crystal; symmetry; functional; result
MgTiCu4In2; P4/mmm; SCAN; "unit cell volume (8 atoms) 119.8 Å³; volume per atom 14.97 Å³"
ErPdPb; P-62m; r²SCAN; "unit cell volume 198.6 Å³; number of formula units Z 3; volume per atom 22.07 Å³"
rhenium(IV) oxide; P4/mmm; r²SCAN; "unit cell volume (3 atoms) 32.73 Å³; volume per atom 10.91 Å³"
CaRhZn; Imma; N12; "unit cell volume 214.1 Å³; number of formula units Z 4"
SrGaF5; C2/c; r²SCAN; "unit cell volume 436.8 Å³; number of atoms in the cell 28"
LiBaIrH6; P3m1; GGA-PBEsol; unit cell volume (9 atoms) 104.0 Å³
chalcopyrite CuGaSe2; I-42d; PET-MAD-S 1.6 (machine-learned potential); "unit cell volume 350.1 Å³; number of formula units Z 4"
CaRhCu; Imma; r²SCAN; unit cell volume (Z = 4) 203.4 Å³
BaSrSn2Bi; Imm2; r²SCAN+rVV10; unit cell volume (10 atoms) 365.6 Å³
B1 yttrium(III) phosphide; -; SevenNet-0 (machine-learned potential); "unit cell volume 183.2 Å³; number of formula units Z 4"
ζ-FeZn13; -; GGA-PBEsol; unit cell volume (Z = 2) 384.4 Å³
HfFe4Ni; F-43m; PET-OMat-S (machine-learned potential); unit cell volume (24 atoms) 304.6 Å³
Co5Se4I2; P-4m2; r²SCAN+rVV10; unit cell volume (11 atoms) 254.1 Å³
CaGeAs2O8; C2/m; GGA-PBEsol; unit cell volume (24 atoms) 300.6 Å³
Ni2Al; Cmc21; optB86b-vdW; unit cell volume (12 atoms) 141.7 Å³
delta-Al3Ni2; -; EAM (force field); unit cell volume (Z = 1) 78.67 Å³
CaIn3; Pm-3m; revTPSS; "unit cell volume 99.12 Å³; number of formula units Z 1; volume per atom 24.78 Å³"
Eu(SeO3)Cl; Pnma; r²SCAN; "unit cell volume (Z = 4) 465.4 Å³; volume per atom 19.39 Å³"
MgZnBeO3; Cmc21; r²SCAN; "unit cell volume 1251 Å³; number of atoms in the cell 144"
Ni2AgRu4; Imm2; GGA-PBEsol; unit cell volume (14 atoms) 182.6 Å³
LiIr2Al; Fm-3m; r²SCAN; unit cell volume (16 atoms) 203.0 Å³
Ag2Au2AsF; Fdd2; GGA-PBEsol; "unit cell volume (Z = 8) 857.9 Å³; volume per atom 17.87 Å³"
Tl2WO4; P-1; r²SCAN+rVV10; "unit cell volume 260.0 Å³; number of formula units Z 2"
AuGe2Te2; C2/c; r²SCAN+rVV10; "unit cell volume 513.4 Å³; number of atoms in the cell 20"